DFT results

CuRhF6 (#148) | GW (G0W0 from HSE06) | magnitude of the valence-band-edge exchange splitting: 0.27 eV | quasiparticle weight at the valence band maximum: 0.61 | spectral weight of the quasiparticle peak at the CBM: 0.55